Compound	Symmetry	Method	Result
Ag2RuF6	P4/mnc, tetragonal	r²SCAN shifted to the HSE06 gap	refractive index extrapolated to infinite wavelength 1.73; high-frequency dielectric constant 3.00; refractive index at 589 nm 1.79; double refraction at long wavelengths 0.037; birefringence at 589 nm 0.035; optical absorption edge at 1 μm⁻¹ (direct transitions only) 3.14 eV
TlSrVS4	P2_1/m, monoclinic	r²SCAN+rVV10 shifted to the HSE06 gap	refractive index extrapolated to infinite wavelength 2.53; high-frequency dielectric constant 6.42; refractive index at 589 nm 2.82; double refraction at long wavelengths 0.052; birefringence at 589 nm 0.125; optical absorption edge at 1 μm⁻¹ (direct transitions only) 2.62 eV
AgBiMnCl6	P-31c	r²SCAN+U+rVV10 shifted to the HSE06 gap	refractive index extrapolated to infinite wavelength 2.02; high-frequency dielectric constant 4.09; refractive index at 589 nm 2.09; double refraction at long wavelengths 0.049; birefringence at 589 nm 0.053; Abbe number 21
CH3CsN2O	P212121	r²SCAN+rVV10 shifted to the HSE06 gap	refractive index extrapolated to infinite wavelength 1.66; high-frequency dielectric constant 2.74; refractive index at 589 nm 1.68; double refraction at long wavelengths 0.038; birefringence at 589 nm 0.043; Abbe number 48
Cs6UO6	R-3, rhombohedral	r²SCAN+rVV10 shifted to the HSE06 gap	refractive index extrapolated to infinite wavelength 1.87; high-frequency dielectric constant 3.49; refractive index at 589 nm 1.91; double refraction at long wavelengths 0.016; birefringence at 589 nm 0.019; Abbe number 29
double perovskite NaLaFeWO6	-	r²SCAN+U shifted to the HSE06 gap	refractive index extrapolated to infinite wavelength 2.20; high-frequency dielectric constant 4.83; refractive index at 589 nm 2.33; double refraction at long wavelengths 0.108; birefringence at 589 nm 0.194; optical absorption edge at 1 μm⁻¹ (direct transitions only) 2.48 eV
LiFeP3O9	P212121	r²SCAN+U shifted to the HSE06 gap	refractive index extrapolated to infinite wavelength 1.64; high-frequency dielectric constant 2.69; refractive index at 589 nm 1.65; double refraction at long wavelengths 0.004; birefringence at 589 nm 0.004; Abbe number 71
FeUSe3	Cmcm, orthorhombic	r²SCAN shifted to the HSE06 gap	refractive index extrapolated to infinite wavelength 3.53; high-frequency dielectric constant 12.5; refractive index at 589 nm 4.10; double refraction at long wavelengths 0.224; birefringence at 589 nm 0.644; optical absorption edge at 1 μm⁻¹ (direct transitions only) 1.42 eV